DFT results

Calculations on Ni6CuZn in P-6m2 with DFT-r2SCAN yield a Ni-3d N(EF) per eV per Ni atom of 0.74, a Cu-3d N(EF) per eV per Cu atom of 0.22 and a Zn-3d N(EF) per eV per Zn atom of 0.014.
Calculations on a (01-12) slab of Zr3O in R-3c with r2SCAN+rVV10 yield a WF of 3.65 eV.